Q: What does SevenNet-0+D3(BJ) (machine-learned potential) give for BiTeF (space group P3m1) (+1.6% uniaxial strain along [11-20], other dimensions held) (remark: doubtful: it relaxed to a cell whose proportions differ from the given one's by over 8%)?
A: The min. optical phonon freq. at Γ (imag. as negative) is 74.97 cm⁻¹.

Q: What does DFT (r2SCAN) give for NaLiAl2Te4 (space group I-4)?
A: The calculated band gap is 2.9 eV.

Q: What does r²SCAN+U give for TiTcO4 (space group P21212)?
A: The shear elastic modulus is 101 GPa and the E is 266 GPa.

Task: estimate the DFT (r2SCAN) result for ScZrSe₂ (space group Imm2).
Answer: L* value 69, CIE a* 0.00, b* coordinate in CIELAB colour space 9 and CIELAB chroma C* 9

Q: What does r²SCAN with HSE06 band edges give for nitrogen on the oxygen site (N_O) in Ag₂SO₃ (space group P2₁/c) (4e site at (0.16, 0.62, 0.13), most favorable growth conditions for the defect)?
A: The E_f(q = +1, E_F = E_VBM) is 2.63 eV, the E_f(q = 0, E_F = E_VBM) is 3.14 eV and the E_f(q = -1, E_F = E_VBM) is 4.29 eV.

Task: estimate the hybrid DFT (HSE06) result for 3C-SiC (space group F4̄3m).
Answer: calculated largest E_g near the Fermi energy 2.226 eV and calculated energy gap between occupied and unoccupied states 2.226 eV
As measured, it has a band gap of 2.2 eV (β (cubic, diamond-type)).

Task: estimate the r²SCAN-L result for HfCu₃Se₄ (space group P4̄3m).
Answer: V/N 23 Å3/atom

Q: What does r²SCAN+U give for NiTi₂O₅ (space group Cmcm)?
A: The specific heat capacity at 300 K is 0.648 J/(g K).

Q: What does r²SCAN+rVV10 give for SbAs2P (space group R3m)?
A: The V/N is 23 Å3/atom.

Q: What does r²SCAN+rVV10 give for ZnCr₂O₄(110) (Fd3̄m) with a Pb₂O₃(101̄) (P2₁/c) overlayer?
A: The separation work is 2.28 J m⁻², the minimum distance across the interface d_min is 1.78 angstrom and the interface dipole potential step ΔV is -0.64 eV.

Task: estimate the r²SCAN+rVV10 result for a CuAu(101)/ScN(001) (rock salt structure) stack (remark: this method failed its lab check).
Answer: ideal work of separation (W_sep) 1.56 J m⁻², adhesion energy W_ad (capped at twice the metal's surface energy) 1.56 J m⁻² and θ_c 84 °

Q: What does DFT (r2SCAN) give for a neutral titanium monovacancy (V_Ti) in TiTaSi₄ (space group F222) (36-atom simulation cell)?
A: The density of electronic states g(E) within roughly 0.4 eV on either side of the Fermi level is 0.288 states/eV per atom.

Q: What does DFT (r2SCAN) give for Sr2Au (space group Pnnm)?
A: The gold 5d occupation number per atom is 9.9 and the centre of gravity of the occupied Au 5d states with respect to the Fermi energy is -4.93 eV.

Task: estimate the DFT (r2SCAN) result for Y₄RuAg₃ (space group P4/mmm).
Answer: ε_2^inter(0.5 eV) 58, ε_2^inter(0.75 eV) 34, ε_2^inter(1 eV) 22, ε_2^inter(1.25 eV) 15, ε_2^inter(1.5 eV) 12 and ε_2^inter(2 eV) 12

Task: estimate the DFT (r2SCAN) result for Cd4HgS4Te (space group I-4m2).
Answer: CBM effective mass 0.10 m₀

Q: What does DFT (r2SCAN) give for Am₂SnS₅ (space group Pbam)?
A: The calculated band gap is 0.0 eV.

Task: estimate the r²SCAN+rVV10 result for Tl3Sm3NpS8 (space group R-3m).
Answer: V/N 28 Å3/atom

Q: What does r²SCAN+rVV10 give for BaTe3S6 (space group Cmc21)?
A: The mean net atomic charge of Ba from Bader analysis is 1.53 e, the mean net atomic charge of Te from Bader analysis is 1.02 e and the mean net atomic charge of S from Bader analysis is -0.77 e.

Task: estimate the DFT (r2SCAN) result for CdZnSSe (space group P3m1) (under biaxial strain of -2.4% in the (0001) plane, other dimensions fixed) (remark: without LO-TO splitting).
Answer: highest Γ-point phonon frequency 350 cm⁻¹

Task: estimate the the RPA on formation and cohesion (on r²SCAN's orbitals) result for Ba2Sb2O7 (space group Imma).
Answer: RPA cohesive energy 4.65 eV per atom and random-phase-approximation (RPA) formation energy -2.26 eV per atom

Task: estimate the DFT (r2SCAN) result for gamma-Ni₃₁Si₁₂ (remark: metallic, and in good metals electrons carry most of the heat).
Answer: B/G 2.95, longitudinal wave speed c_L 6.44 km s⁻¹, shear-wave speed c_s 3.11 km s⁻¹, average sound speed v_avg 3.50 km s⁻¹, Debye characteristic temperature 473 K and lower limit of lattice thermal conductivity 1.5 W/(m K)

Q: What does r²SCAN+rVV10 give for C₁₆H₁₂N₂O₆Zn (space group P1̄)?
A: The calculated smallest direct gap is 2.92 eV.

Task: estimate the PET-OMat-S (machine-learned potential) result for Au₃Ag₄ (space group Immm).
Answer: E_form -0.1 eV per atom

Q: What does DFT (r2SCAN) give for Ti3Fe8In (space group R3m)?
A: The compression modulus is 139 GPa.